Calculated properties

With HSE06+SOC, we obtain for hole-type charge carriers in As2Se2S [C2/m, monoclinic] a Seebeck coefficient at 300 K and a carrier concentration of 1e+18 cm⁻³ of 524 μV K⁻¹, a Seebeck coefficient at 300 K and a carrier concentration of 1e+19 cm⁻³ of 328 μV K⁻¹, a Seebeck coefficient at 300 K and a carrier concentration of 1e+20 cm⁻³ of 156 μV K⁻¹ and a Seebeck coefficient at 300 K and a carrier concentration of 1e+21 cm⁻³ of 48 μV K⁻¹.
Calculations on n-type conduction in TiPdGe (titanium palladium germanide) [Pnma, orthorhombic] with r2SCAN+SOC (remark: The undoped crystal's own electrons and holes change the coefficient by 10 μV/K or more up to 10²⁰ per cm³ at 300 K, up to 10²¹ at 600 K and up to 10²¹ at 900 K, and the second set's often at heavier doping and lower temperature too. Those values, of which some even have their sign reversed, hang on the overlap, and on giving electrons and holes the same relaxation time. HSE06 gives these bands no gap) yield a Seebeck coefficient at 300 K and a carrier concentration of 1e+18 cm⁻³ of 20 μV K⁻¹, a Seebeck coefficient at 300 K and a carrier concentration of 1e+19 cm⁻³ of 17 μV K⁻¹, a Seebeck coefficient at 300 K and a carrier concentration of 1e+20 cm⁻³ of -12 μV K⁻¹ and a Seebeck coefficient at 300 K and a carrier concentration of 1e+21 cm⁻³ of -40 μV K⁻¹.